DFT results

AMSET without the carriers' screening of phonons (r²SCAN's bands fitted to HSE06's, with spin-orbit coupling) gives Zn2Ge2AsP3 in #5 an AMSET-calculated electron mobility μe at room temperature of 653 cm² V⁻¹ s⁻¹, a peak n-type thermoelectric power factor S²σ at room temperature from AMSET of 50.5 μW/(cm K²), a Seebeck coefficient calculated with AMSET at room temperature and an electron concentration of 10¹⁹ cm⁻³ of -308 uV/K, a maximum n-type thermoelectric figure of merit at room temperature for an assumed κL of 0.85, an AMSET-calculated n-type mobility at room temperature along the axis with the second-highest mobility of 593 cm² V⁻¹ s⁻¹ and an electron POP scattering rate at room temperature (undoped crystal) of 6.1 per ps. r2SCAN meta-GGA predicts that PbGaO(BO3) in Pnma (remark: without LO-TO splitting) has a highest Γ-point phonon frequency of 1314 cm-1.